DFT results

crystal & space group & system & theory & remark & result \\
\hline
tetragonal CaGaN & P4/nmm & conduction electrons & HSE06 + spin-orbit coupling & - & Seebeck coefficient S at T = 900 K and doping concentration 1e+18 cm⁻³ -12 uV/K; Seebeck coefficient S at T = 900 K and doping concentration 1e+19 cm⁻³ -12 uV/K; Seebeck coefficient S at T = 900 K and doping concentration 1e+20 cm⁻³ -12 uV/K; Seebeck coefficient S at T = 900 K and doping concentration 1e+21 cm⁻³ -10 uV/K \\
monoclinic Cs$_{3}$AlGe$_{2}$O$_{7}$ & C2/c & hole transport & HSE06 + spin-orbit coupling & The holes are so heavy that they may hop rather than move in bands, which the calculation assumes & Seebeck coefficient S at T = 900 K and doping concentration 1e+18 cm⁻³ 848 uV/K; Seebeck coefficient S at T = 900 K and doping concentration 1e+19 cm⁻³ 650 uV/K; Seebeck coefficient S at T = 900 K and doping concentration 1e+20 cm⁻³ 452 uV/K; Seebeck coefficient S at T = 900 K and doping concentration 1e+21 cm⁻³ 253 uV/K \\
monoclinic BaIn$_{2}$O$_{4}$ & P2$_{1}$/c & conduction electrons & r2SCAN + spin-orbit coupling & - & Seebeck coefficient S at T = 900 K and doping concentration 1e+18 cm⁻³ -478 uV/K; Seebeck coefficient S at T = 900 K and doping concentration 1e+19 cm⁻³ -284 uV/K; Seebeck coefficient S at T = 900 K and doping concentration 1e+20 cm⁻³ -114 uV/K \\
orthorhombic Ba$_{2}$YInSe$_{5}$ & Cmc2$_{1}$ & hole transport & HSE06 + spin-orbit coupling & - & Seebeck coefficient S at T = 900 K and doping concentration 1e+18 cm⁻³ 664 uV/K; Seebeck coefficient S at T = 900 K and doping concentration 1e+19 cm⁻³ 467 uV/K; Seebeck coefficient S at T = 900 K and doping concentration 1e+20 cm⁻³ 274 uV/K; Seebeck coefficient S at T = 900 K and doping concentration 1e+21 cm⁻³ 107 uV/K \\
La2Ti2SiO9 & C2/m & electrons & r2SCAN + spin-orbit coupling & - & Seebeck coefficient S at T = 900 K and doping concentration 1e+18 cm⁻³ -733 uV/K; Seebeck coefficient S at T = 900 K and doping concentration 1e+19 cm⁻³ -535 uV/K; Seebeck coefficient S at T = 900 K and doping concentration 1e+20 cm⁻³ -335 uV/K; Seebeck coefficient S at T = 900 K and doping concentration 1e+21 cm⁻³ -126 uV/K \\
LiInSi2O6 & C2/c & electrons & HSE06 + spin-orbit coupling & - & Seebeck coefficient S at T = 900 K and doping concentration 1e+18 cm⁻³ -539 uV/K; Seebeck coefficient S at T = 900 K and doping concentration 1e+19 cm⁻³ -342 uV/K; Seebeck coefficient S at T = 900 K and doping concentration 1e+20 cm⁻³ -160 uV/K \\
orthorhombic ZnScRhO$_{4}$ & Imma & conduction electrons & HSE06 + spin-orbit coupling & - & Seebeck coefficient S at T = 900 K and doping concentration 1e+18 cm⁻³ -590 uV/K; Seebeck coefficient S at T = 900 K and doping concentration 1e+19 cm⁻³ -394 uV/K; Seebeck coefficient S at T = 900 K and doping concentration 1e+20 cm⁻³ -214 uV/K; Seebeck coefficient S at T = 900 K and doping concentration 1e+21 cm⁻³ -120 uV/K \\
tetragonal Ag$_{3}$PO$_{4}$ & I$\bar{4}$2m & hole transport & HSE06 + spin-orbit coupling & - & Seebeck coefficient S at T = 900 K and doping concentration 1e+18 cm⁻³ 793 uV/K; Seebeck coefficient S at T = 900 K and doping concentration 1e+19 cm⁻³ 595 uV/K; Seebeck coefficient S at T = 900 K and doping concentration 1e+20 cm⁻³ 397 uV/K; Seebeck coefficient S at T = 900 K and doping concentration 1e+21 cm⁻³ 203 uV/K \\
KZn2(BO3)Cl2 & R32 & holes & r2SCAN + spin-orbit coupling & - & Seebeck coefficient S at T = 900 K and doping concentration 1e+18 cm⁻³ 763 uV/K; Seebeck coefficient S at T = 900 K and doping concentration 1e+19 cm⁻³ 565 uV/K; Seebeck coefficient S at T = 900 K and doping concentration 1e+20 cm⁻³ 366 uV/K; Seebeck coefficient S at T = 900 K and doping concentration 1e+21 cm⁻³ 166 uV/K \\
orthorhombic RbF·H$_{2}$O & Pnma & hole transport & HSE06 + spin-orbit coupling & The holes are so heavy that they may hop rather than move in bands, which the calculation assumes & Seebeck coefficient S at T = 900 K and doping concentration 1e+18 cm⁻³ 876 uV/K; Seebeck coefficient S at T = 900 K and doping concentration 1e+19 cm⁻³ 678 uV/K; Seebeck coefficient S at T = 900 K and doping concentration 1e+20 cm⁻³ 479 uV/K; Seebeck coefficient S at T = 900 K and doping concentration 1e+21 cm⁻³ 280 uV/K \\
tetragonal ZnGa$_{2}$S$_{4}$ & P$\bar{4}$2m & conduction electrons & HSE06 + spin-orbit coupling & - & Seebeck coefficient S at T = 900 K and doping concentration 1e+18 cm⁻³ -476 uV/K; Seebeck coefficient S at T = 900 K and doping concentration 1e+19 cm⁻³ -285 uV/K; Seebeck coefficient S at T = 900 K and doping concentration 1e+20 cm⁻³ -146 uV/K \\